First-principles data

When triclinic Cu2 S1 Se3 Si1 Zn1 [P1] is calculated with PET-OMAD-S (machine-learned potential), the total energy with respect to the Cm configuration with 67% unlike-atom pairs is -3.679 meV atom⁻¹.